crystal, space group, theory, total magnetic moment per formula unit [μB]
copper gold niobium selenide Cu3Au3Nb2Se8, R3m, DFT-HSE06, 0.00